Calculated properties

We ran PBE on HoMo2Fe10 (space group Immm) and found that its unit cell volume is 342.9 Å³ and its number of formula units Z is 2.
We ran AM05 on Cu2GeLi (space group No. 225) and found that its unit cell volume (16 atoms) is 198.3 Å³.
We ran r2SCAN+D3(BJ) on Ca3GeO8Sr3 (space group No. 12) and found that its unit cell volume (Z = 2) is 455.4 Å³.
We ran HSE06 on MgPb4SSeTe3 (space group No. 8) and found that its unit cell volume is 605.3 Å³, its number of formula units Z is 2 and its volume per atom is 30.26 Å³.
When CaYZn2Ga4 (space group Amm2) is calculated with r2SCAN, the unit cell volume (Z = 2) is 302.7 Å³.
When Al5V4 (space group No. 12) is calculated with r2SCAN, the unit cell volume is 265.5 Å³ and the number of atoms in the cell is 18.
We ran PET-MAD-S 1.6+D3(BJ) (machine-learned potential) on Cd3MgO4 (space group No. 38) and found that its unit cell volume is 248.4 Å³, its number of formula units Z is 2 and its volume per atom is 15.52 Å³.
When HfVCr4 (space group F-43m) is calculated with r2SCAN, the unit cell volume is 324.0 Å³, the number of formula units Z is 4 and the volume per atom is 13.50 Å³.
When ordered In0.75Ga0.25Se (space group No. 156) is calculated with PBE+D3(BJ), the unit cell volume is 225.7 Å³ and the number of atoms in the cell is 8.
We ran vdW-DF2 on C3SiTaTi (space group No. 156) and found that its unit cell volume (Z = 1) is 80.10 Å³.
When ordered Sr0.25Ca0.75Ag (space group No. 156) is calculated with r2SCAN+rVV10, the unit cell volume is 254.6 Å³, the number of atoms in the cell is 8 and the volume per atom is 31.83 Å³.
When CoNi2PtSi5 (space group No. 156) is calculated with PBEsol, the unit cell volume is 119.3 Å³, the number of formula units Z is 1 and the volume per atom is 13.25 Å³.